Formula & Symmetry & System & Functional & Shift of the outer Cs atoms toward the vacuum, relative to the slab midplane [Å] \\
\hline
(110)-oriented Cs surface & Fm3̄m & terminated by Cs over Cs & r2SCAN & -0.07 \\